DFT results

Within r2SCAN, GaZnHf2 (Amm2) is found to have a Hf-5d N(E_F) per eV per Hf atom of 0.99, a Zn-3d N(E_F) per eV per Zn atom of 0.027, a Ga-4s N(E_F) per eV per Ga atom of 0.011 and a Ga-4p N(E_F) per eV per Ga atom of 0.20.